Calculated properties

When F on S's site in galena (PbS) in Fm-3m is calculated with r2SCAN+rVV10 with HSE06 band edges (remark: further charges may be stable), the transition level above valence band (+1/0) is 0.80 eV and the transition level below conduction band (+1/0) is 0.00 eV. We ran DD-RSH-CAM on a S_{O} center in Cd2P6O17 in #14 (site 4e at 0.45 0.64 0.58) (remark: By its imaginary polar vibration the perfect crystal would distort at 0 K, and these numbers are for the undistorted form) and found that its transition level above valence band (+2/0) is 3.23 eV and its transition level below conduction band (+2/0) is 6.33 eV.